formula, space group, method, result
InO(OH), "Pmn2₁, no. 31", r2SCAN, electron polaron coupling constant α 1.18; binding energy of the electron polaron 88 meV; electron-polaron mass m_pol 0.33 mₑ; αh 4.32; hole-polaron binding energy Eb 338 meV; effective LO phonon energy ħω_LO 73 meV
YCrO₄F, "C2/m, no. 12", r2SCAN, electron polaron coupling constant α 4.41; binding energy of the electron polaron 262 meV; electron-polaron mass m_pol 6.5 mₑ; αh 8.81; effective LO phonon energy ħω_LO 56 meV
LuP₃O₉, "Cc, no. 9", r2SCAN, electron polaron coupling constant α 2.54; binding energy of the electron polaron 178 meV; electron-polaron mass m_pol 0.89 mₑ; effective LO phonon energy ħω_LO 68 meV
RbLiO, "Pnma, no. 62", r2SCAN, electron polaron coupling constant α 3.22; binding energy of the electron polaron 123 meV; electron-polaron mass m_pol 0.84 mₑ; effective LO phonon energy ħω_LO 37 meV